At the r2SCAN+SOC level, electrons in the conduction band of fluorite-type RaF2 shows a thermoelectric power at 900 K and a carrier density of 1e+18 cm⁻³ of -529 μV/K, a thermoelectric power at 900 K and a carrier density of 1e+19 cm⁻³ of -332 μV/K and a thermoelectric power at 900 K and a carrier density of 1e+20 cm⁻³ of -151 μV/K.
At the r²SCAN level, PdSe (P42/mmc) shows an absorptance averaged over the solar spectrum in the opaque limit of 55 %, a visible light transmittance of a 10 nm film of 26 %, a width of the hyperbolic region of 0.00 eV and an average interband ε₂ between 800 and 2500 nm of 6.3.
According to r2SCAN+rVV10, RbCaInCl4 (I4mm) has a centroid of the occupied Cl 3p PDOS (E_VBM = 0) of -1.82 eV.
At the r2SCAN shifted to the HSE06 gap level, AgZrF6 (P-1) shows a zero-frequency electronic refractive index of 1.58, a high-frequency dielectric constant of 2.50, a real refractive index (589 nm) of 1.62, an optical birefringence (λ → ∞) of 0.122, a Δn(589 nm) of 0.152 and an Abbe's number of 17.